r2SCAN predicts that Hf2Nb3TiC6 (C2/m) has a shortest interatomic distance d_min of 2.196 Å.
PBEsol gives In5Sn2 (C2/m, monoclinic) a shortest interatomic distance d_min of 3.291 Å.